Calculated properties

r2SCAN predicts that the lanthanum zinc silicide LaZnSi (P6̄m2) has an E_f of -0.72 eV atom⁻¹. r2SCAN predicts that the lanthanum palladium silicide LaPd₄Si₂ (P4₂/mnm) has an E_f of -0.82 eV atom⁻¹. PBEsol gives the Ba-Ag compound BaAg₂ (P6/mmm) an E_f of -0.23 eV atom⁻¹. r2SCAN predicts that the Zr-Co-Ga compound Zr₄Co₂Ga₅ (P2/m) has an E_f of -0.50 eV atom⁻¹. revPBE+D3 gives the barium neodymium copper oxide BaNd₂CuO₅ (P4/mbm) an E_f of -2.56 eV atom⁻¹. r2SCAN predicts that Ba2IrCu (R3m) has an E_f of -0.19 eV atom⁻¹. r2SCAN predicts that KBaCeSbO₆ (F4̄3m) has an E_f of -2.67 eV atom⁻¹. r2SCAN predicts that Sr₄NF₅ (Immm) has an E_f of -3.32 eV atom⁻¹.